Within r2SCAN, Mn$_{4}$VNb (No. 216) is found to have a total magnetic moment of 0.00 μB/formula unit.
Within r2SCAN+rVV10, PtK$_{2}$Rb$_{2}$Se$_{5}$ (No. 51) is found to have a total magnetic moment of 0.00 μB/formula unit.
Rb$_{3}$CaNb$_{4}$P$_{8}$O$_{32}$ (No. 1) was studied in PBEsol (remark: the magnetic order is undecided), where its total magnetic moment equals 1.00 μB/formula unit.
Within r2SCAN, Rb2NaLaP2 (Ibam) is found to have a total magnetic moment of 0.00 μB/formula unit.
Within r2SCAN, NbTi$_{2}$O$_{2}$N$_{3}$ (No. 36) is found to have a total magnetic moment of 0.00 μB/formula unit.
Within rVV10, Pb2Mn2Te5 (P-3m1) (remark: another spin order may be lower) is found to have a total magnetic moment of 8.15 μB/formula unit.
Within HSEsol, Mo$_{2}$Mg$_{3}$O$_{9}$ (No. 62) is found to have a total magnetic moment of 0.00 μB/formula unit.
Within r2SCAN, Cd$_{3}$KCs$_{2}$P$_{3}$ (No. 189) is found to have a total magnetic moment of 0.00 μB/formula unit.